| Compound | Space group | Functional | Result |
|---|---|---|---|
| vacancy-ordered double perovskite Cs2SnBr6 | Fm-3m | PET-OMat-S (machine-learned potential) | unit-cell volume (36 atoms) 1434 Å³ |
| t-hafnium dioxide | - | DFT (PBE) | unit cell volume 68.02 Å³; number of formula units Z 2 |
| HfZrGe2O8 | Pmmm | optB88-vdW | unit cell volume 137.1 Å³; number of formula units Z 1; volume per atom 11.43 Å³ |
| BaPd₃Si₂ | P6/mmm, no. 191 | r2SCAN meta-GGA | cell volume 112.8 Å³; number of atoms in the cell 6 |
| BaHfO₆SrTi | Pmmm, no. 47 | DFT (PBEsol) | volume of the unit cell 131.2 Å³; number of formula units Z 1; volume per atom 13.12 Å³ |
| MoP₄TaW₂ | C2, no. 5 | r2SCAN meta-GGA | unit cell volume 236.1 Å³; number of formula units Z 2 |
| CGe₂Pb₅ | Pmm2, no. 25 | SOGGA | unit cell volume (Z = 1) 202.9 Å³ |
| BiIO₃Te | P2₁/c, no. 14 | r2SCAN+rVV10 | unit cell volume (Z = 4) 499.0 Å³ |